Calculated properties

compound & space group & functional & result \\
\hline
Ac2 O7 Zr2 & Fd-3m, no. 227 & r2SCAN meta-GGA & convex hull distance ΔE$_{hull}$ 0.0 meV/atom; energy of cohesion 7.25 eV atom⁻¹; density 7.45 g/cm^3; energy of formation including the spin-orbit interaction -3.770 eV atom⁻¹ \\
C$_{10}$H$_{10}$OS & P-1, no. 2 & r2SCAN+rVV10 & convex hull distance ΔE$_{hull}$ 273 meV/atom; energy of cohesion 4.82 eV atom⁻¹; density 1.38 g/cm^3 \\
F4 La2 Te1 & R-3m, no. 166 & r2SCAN meta-GGA & convex hull distance ΔE$_{hull}$ 0.0 meV/atom; energy of cohesion 5.85 eV atom⁻¹; density 6.31 g/cm^3; energy of formation including the spin-orbit interaction -3.903 eV atom⁻¹ \\
At1 F1 O1 Ra2 & C2/m, no. 12 & r2SCAN+rVV10 & convex hull distance ΔE$_{hull}$ 0.0 meV/atom; density 7.33 g/cm^3; energy of formation including the spin-orbit interaction -2.841 eV atom⁻¹ \\
Ni1 O6 Sb2 & P4$_{2}$/mnm, no. 136 & r2SCAN+U & convex hull distance ΔE$_{hull}$ 0.0 meV/atom; density 6.58 g/cm^3; energy of formation including the spin-orbit interaction -1.610 eV atom⁻¹ \\
Ga1 Lu1 Se2 & R-3m, no. 166 & r2SCAN+rVV10 & convex hull distance ΔE$_{hull}$ 134 meV/atom; energy of cohesion 4.60 eV atom⁻¹; density 6.69 g/cm^3 \\
Cr1 F4 Na1 & P2$_{1}$/c, no. 14 & r2SCAN+U & convex hull distance ΔE$_{hull}$ 10 meV/atom; density 3.36 g/cm^3 \\
Ba1 Fe4 O7 & P6$_{3}$/m, no. 176 & r2SCAN+U & convex hull distance ΔE$_{hull}$ 0.0 meV/atom; density 4.91 g/cm^3 \\